Computed values

1. Cs2NaGaF6 (space group Fm-3m): DFT-HSE06 computed energy gap 8.4 eV